## ordered SrIn₀.₅Ga₂Al₁.₅ (P-4m2)
r2SCAN results
quadrupole coupling size (In): 144 MHz
highest NQR line (In): 24.1 MHz

## NiZnK₄Se₄ (C2/m)
r2SCAN results
volume: 26.9 Å³/atom

## Zn₅MgS₆ (C222), -3% [001] uniaxial strain
AM05 results
hole mass (harmonic mean over directions): 0.435 m_e

## PtNi₄Nb (F-43m)
r2SCAN results
log moment slope with log volume: 2.51
hydrostatic bulk modulus: 248 GPa

## HoOF (R-3m), electrons
HSE06 results
highest power factor over relaxation time (300 K): 19 ×10¹⁰ W/(m K² s)
highest power factor over relaxation time (600 K): 36 ×10¹⁰ W/(m K² s)
highest power factor over relaxation time (900 K): 50 ×10¹⁰ W/(m K² s)

## W₀.₂₅O₀.₇₅ glass, As incorporated on the W site (As_W), site-to-site average
HSE06 results
remark: this method missed its lab check; a learned potential made the glass; only 3 of 6 sites gave a value
vertical level above valence band (charge -2 to -3): 3.92 eV
vertical level below conduction band (charge -2 to -3): -0.21 eV

## Sr3Hf2TiO9 (P-3m1)
r2SCAN results
remark: has imaginary modes
electronic permittivity: 4.49
refractive index: 2.12
birefringence: 0.004
reflectance below the gap: 0.129
electronic polarisability: 25.5 Å³ per formula unit
highest polar longitudinal frequency: 866 cm-1

## Hg₂SeBrCl (C2/m)
HSE06 results
calculated band gap: 2.27 eV

## Bi₄GeS₇ (Cm)
r2SCAN + spin-orbit coupling results
remark: The undoped crystal's own electrons and holes change the coefficient by 10 μV/K or more up to 10¹⁹ per cm³ at 600 K and up to 10²⁰ at 900 K, and the second set's often at heavier doping and lower temperature too. Those values, of which some even have their sign reversed, hang on the gap, and on giving electrons and holes the same relaxation time. r2SCAN usually makes a gap too narrow. HSE06 gives these bands a gap of 0.56 eV
undoped Seebeck coefficient (best conducting, 300 K): -373 μV/K
undoped Seebeck coefficient (best conducting, 600 K): -217 μV/K
undoped Seebeck coefficient (best conducting, 900 K): -172 μV/K
undoped Seebeck coefficient (second, 300 K): -300 μV/K
undoped Seebeck coefficient (second, 600 K): -166 μV/K
undoped Seebeck coefficient (second, 900 K): -126 μV/K

## 2H-WS₂ (P6₃/mmc)
MVS results
mean electron mass: 0.55 m_e

## GaInCdTe₂S₂ (P1)
PBEsol results
volume: 28.1 Å³/atom

## monolayer HfS2 on WSi2(110)
r2SCAN+rVV10 with HSE06 band edges results
remark: this method failed a lab check: a barrier's change between two contacts, against spectra
electron barrier: 0.30 eV
hole barrier: 1.753 eV

## Cu3Co2GaO6 (P63/mcm)
r2SCAN+U results
density: 6.43 g/cm³
energy above competing phases: 1 meV/atom

## HBr₃ (P2₁/m)
HSE06+BSE results
binding energy of the lowest direct exciton: 1.193 eV
energy of the lowest bright exciton: 0.861 eV

## Sn3Si7 (I-4m2), -3% uniaxial strain along [110]
SevenNet-l3i5 (machine-learned potential) results
lowest optical phonon at the zone centre (negative if imaginary): 40.61 cm⁻¹

## Rh₂YCa (Cmmm)
PBEsol+DMFT results
calculated band gap: 0.00 eV

## Mg₃Ba₂F₁₀ (C2/m)
HSE06 results
calculated band gap: 9.48 eV

## MoTa₃Ti (Cm)
r2SCAN results
electrons per atom (filled shells, Ti 3d): 2.8
band centre from the Fermi level (filled shells, Ti 3d): -1.42 eV
electrons per atom (filled shells, Ta 5d): 4.0
band centre from the Fermi level (filled shells, Ta 5d): -1.82 eV
electrons per atom (filled shells, Mo 4d): 5.4
band centre from the Fermi level (filled shells, Mo 4d): -1.96 eV

## ZnMnZr₂ (P4/mmm)
r2SCAN results
states at the Fermi level per eV per atom of its element (Zr 4d): 0.92
states at the Fermi level per eV per atom of its element (Mn 3d): 0.61
states at the Fermi level per eV per atom of its element (Zn 3d): 0.016

## Al₅Sc₃ (Cmcm)
r2SCAN results
nearest neighbours (Al–Al): 2.69 Å
nearest neighbours (Sc–Al): 2.81 Å

## LiH (Fm-3m)
PET-OMat, Reuss's bound at 300 K, on a structure that the potential relaxed and DFT didn't results
bulk modulus: 28 GPa
experimental value: bulk modulus = 34.8 GPa (polycrystal, 298 K, isothermal, 7Li isotope, Born-Mayer fit, static compression)

## RbAuS₂O₈ (P-1), T/K = 300
r2SCAN results
frequency below which heat is carried (90%): 401 cm-1

## ZnAgLa₄ (P4/mmm)
r2SCAN results
log moment slope with log volume: 0.94
hydrostatic bulk modulus: 36.0 GPa

## Pa-3 PdAs2(111) on P63/mmc WS2(0001)
r2SCAN+rVV10 results
remark: this method failed a lab check: work of separation
work of separation: 0.59 J/m²

## Mg2PdBi (P4/mmm)
r2SCAN results
reflectance (450 nm): 67 %
reflectance (550 nm): 82 %
reflectance (633 nm): 85 %
reflectance (650 nm): 85 %

## ordered Mg₀.₄Hg₀.₂Zn₀.₄S (I-4m2)
PET-OMat-S+D3(BJ) (machine-learned potential) results
lowest optical phonon at the zone centre (negative if imaginary): 34.26 cm⁻¹

## Mo₅Ti₂ (I4/mmm)
PBEsol results
density of states within about 0.2 eV of the Fermi level: 0.744 states/eV per atom
shear modulus (Hill average): 90.96 GPa
Young's modulus (Hill average): 240.0 GPa
elastic constant C11: 396.4 GPa
elastic constant C12: 141.3 GPa
elastic constant C13: 142.1 GPa

## ordered LaGa₀.₁₂₅Al₀.₈₇₅O₃ (Pm-3m)
HSE06 results
calculated band gap: 4.84 eV

## Hf2O(PO4)2 (Cmce)
r2SCAN results
rms displacement along one axis at 298 K (Hf): 0.056 Å
rms displacement along one axis at 298 K (P): 0.058 Å
rms displacement along one axis at 298 K (O): 0.091 Å

## DySI (Pmmn), T/K = 300
r2SCAN+rVV10 results
frequency below which heat is carried in 100 nm grains (50%): 62 cm-1
frequency below which heat is carried in 100 nm grains (90%): 238 cm-1

## Mg₉Y₂Ba (R-3m)
r2SCAN results
site moments (Y): 0.12 μB

## CoVAs (Pnma)
r2SCAN results
remark: may be too low, without LO-TO splitting
highest phonon frequency: 324 cm-1